{"compound": "YbB2", "space_group": "P6/mmm", "system": "(10-11) surface, ending in B over Yb", "method": "DFT-r2SCAN", "sphere-integrated magnetisation of the outermost ytterbium atoms [μ_B]": 0.03}
{"compound": "NiTiTeO6", "space_group": "P4_2nm, tetragonal", "method": "DFT-r2SCAN", "max. atomic moment [μ_B]": 1.65, "volume magnetization μ0M [T]": 0.00, "energy advantage of parallel spin alignment over the best alternative arrangement [meV per magnetic atom]": -8}
{"compound": "Na6FeF8", "space_group": "Immm, orthorhombic", "method": "r²SCAN+U", "absolute energy difference between the majority- and minority-spin VBMs [eV]": 1.69}
{"compound": "Mn5V(PO4)6", "space_group": "P1, triclinic", "method": "DFT-HSE06", "highest Mn on-site moment magnitude within atom-centered spheres [μ_B]": 4.24, "highest V on-site moment magnitude within atom-centered spheres [μ_B]": 0.80}
{"compound": "Pd5Al3", "space_group": "Pbam, orthorhombic", "system": "neutral V_Al, Wyck. 4h, x/a = 0.16, y/b = 0.86, z/c = 0.5, Al-rich chemical potentials", "method": "DFT-r2SCAN", "formation energy of the unrelaxed defect [eV]": 2.27, "ΔM_tot [μ_B]": 0.0}
{"compound": "Ca2Co2Cl", "space_group": "P6_3/mmc, hexagonal", "method": "DFT-r2SCAN", "density [g/cm^3]": 3.67, "E_compound − E_competing phases [meV/atom]": 38, "cohesive energy of the solid [eV per atom]": 3.77, "density of states at the Fermi level [per eV per atom]": 0.27}
{"compound": "rhombohedral LaAlO3", "system": "Al_La", "method": "r²SCAN with HSE06 band edges", "number of unpaired electrons in the +2 charge state": 0.00, "number of unpaired electrons in the +1 charge state": 1, "number of unpaired electrons in the 0 charge state": 0.00, "number of unpaired electrons in the -1 charge state": 1, "number of unpaired electrons in the -2 charge state": 0.00}
{"compound": "RbLaSe2", "space_group": "R-3m", "system": "at 300 K", "method": "r²SCAN+rVV10", "κL along a in a single 100 nm grain [W/(m K)]": 3.0, "grain-interior phonon thermal conductivity parallel to b at 100 nm grain size [W/(m K)]": 3.0, "intragrain lattice thermal conductivity along c for a grain size of 100 nm [W/(m K)]": 1.4}
{"compound": "film of TiSi2-type RuAl2(001) on cubic PbS(110)", "method": "r²SCAN+rVV10", "interface separation energy [J/m^2]": 1.41, "smallest cross-interface atomic separation [Å]": 2.37}
{"compound": "ordered Ga0.5Al0.5Sb", "space_group": "P2_1/m, monoclinic", "method": "DFT-HSE06", "calculated smallest direct gap [eV]": 0.738}
{"compound": "Ba3Se2S", "space_group": "P-3m1", "system": "at 300 K", "method": "r²SCAN+rVV10", "κL along a [W/(m K)]": 5.5, "lattice thermal conductivity κl in the b direction [W/(m K)]": 5.5, "LTC along the c-axis [W/(m K)]": 5.7}
{"compound": "CeAu4Si2", "space_group": "Cmmm, orthorhombic", "method": "DFT-r2SCAN", "density of electronic states at εF [per eV per atom]": 0.34}
{"compound": "K2NaYb3S6", "space_group": "C2/m, monoclinic", "method": "SevenNet-l3i5 (machine-learned potential)", "formation energy per atom [eV per atom]": -1.32}
{"compound": "Ti3TeSe5", "space_group": "P31m, trigonal", "method": "GAM", "DOS within ~0.2 eV of EF [states/eV per atom]": 0.379}
{"compound": "BaZnMnTe3", "space_group": "Cmcm, orthorhombic", "method": "r²SCAN+rVV10", "centroid of the Ba-projected phonon DOS [1/cm]": 75, "centroid of the Zn-projected phonon DOS [1/cm]": 134, "centroid of the Mn-projected phonon DOS [1/cm]": 105, "centroid of the Te-projected phonon DOS [1/cm]": 93}
{"compound": "Sr24FeIr7O48", "space_group": "P-1, triclinic", "method": "DFT-r2SCAN", "shear modulus G [GPa]": 47, "elastic modulus (E) [GPa]": 123}